Computed values

With r2SCAN+rVV10, averaged at 300 K, we obtain for tetragonal TlFeO2 in I-42d a mean hole mass of 1.90 mₑ. Calculations on tetragonal Tl5Se2I in I4/mcm with PBE, averaged at 300 K yield a mean hole mass of 0.427 mₑ. Calculations on CuGa2Si2As5 in C2 with r2SCAN, averaged at 300 K yield a mean hole mass of 0.29 mₑ. With r2SCAN, averaged at 300 K, we obtain for SrAlSiH in P3m1 a mean hole mass of 0.69 mₑ. Calculations on rhombohedral cesium trichlorostannate in R-3c with r2SCAN+rVV10, averaged at 300 K yield a mean hole mass of 0.13 mₑ.